Simulation summary

Within the study of a defect in HSE06 (with r2SCAN+rVV10's lattice and size correction), a Se vacancy defect (v(Se)) in AlGaSe3 (C2/m, #12) is found to have a defect's donor level by HSE06, below the conduction-band bottom of 1.41 eV, a defect's acceptor level by HSE06, above the valence-band top of 2.31 eV and a defect's deepest level by HSE06, from the nearer band edge of 1.07 eV.
Within the study of a defect in HSE06 (with r2SCAN's lattice and size correction), a Sn-for-Al substitution (Sn(Al)) in WAl2O6 (P-31m, #162) is found to have a defect's donor level by HSE06, below the conduction-band bottom of 0.59 eV and a defect's deepest level by HSE06, from the nearer band edge of 0.59 eV.
A vanadium-for-Ti substitution in columbite titanium dioxide was studied in the study of a defect in HSE06 (with r2SCAN's lattice and size correction), where its defect's donor level by HSE06, below the conduction-band bottom equals 2.17 eV, its defect's acceptor level by HSE06, above the valence-band top equals 2.63 eV and its defect's deepest level by HSE06, from the nearer band edge equals 2.04 eV.
A Sb-for-W substitution (Sb(W)) in W4Sr7O19 (C2/m, #12) was studied in the study of a defect in HSE06 (with r2SCAN's lattice and size correction), where its defect's donor level by HSE06, below the conduction-band bottom equals 3.47 eV, its defect's acceptor level by HSE06, above the valence-band top equals 0.94 eV and its defect's deepest level by HSE06, from the nearer band edge equals 0.94 eV.
Within the study of a defect in HSE06 (with r2SCAN+rVV10's lattice and size correction), an interstitial O atom (O(i)) in In2Ag2Se3S (C2, #5) is found to have a defect's donor level by HSE06, below the conduction-band bottom of 1.02 eV and a defect's deepest level by HSE06, from the nearer band edge of 0.12 eV.